DFT results

[r2SCAN meta-GGA] ZnSc2F8 (space group C2/m): hole effective mass m_h* at 25° to the [101] axis = 3.3 m_0, hole effective mass along b = 8.9 m_0, hole effective mass m_h* at 6° to the [10−1] axis = 9.8 m_0
[r2SCAN meta-GGA] triclinic Rb₄BeO₃ (space group P-1): hole effective mass m_h* at 4° to the [1−10] axis = 4.8 m_0, hole effective mass m_h* at 14° to the [11−1] axis = 16 m_0, hole effective mass at 14° from the c axis = 27 m_0
[r²SCAN+rVV10] C30H26N4S4 (space group P-1): effective hole mass m_h parallel to [10−1] = 2.5 m_0, hole effective mass m_h* at 25° from [100] = 8.4 m_0
[r2SCAN meta-GGA] orthorhombic Ag₂PbSiS₄ (space group I222): effective mass of holes in the a direction = 0.31 m_0, hole effective mass along b = 0.37 m_0, c-axis hole mass m_h,c = 0.86 m_0